{"compound": "AgCuAl2S4", "space_group": "I-42m, no. 121", "system": "at 300 K", "method": "r2SCAN", "frequency below which heat is carried in 100 nm grains (50%) [cm-1]": 117, "frequency below which heat is carried in 100 nm grains (90%) [cm-1]": 233}
{"compound": "ordered Ba0.25Ca0.75Te", "space_group": "P63/mmc, no. 194", "system": "at 300 K", "method": "r²SCAN+rVV10", "frequency below which heat is carried in 100 nm grains (50%) [cm-1]": 59, "frequency below which heat is carried in 100 nm grains (90%) [cm-1]": 96}